compound, space group, functional, E_coh [eV per atom]
AlVTe2O8, No. 14, r2SCAN+rVV10, 5.06
Cs3Bi2I6Cl3, No. 164, r2SCAN, 2.58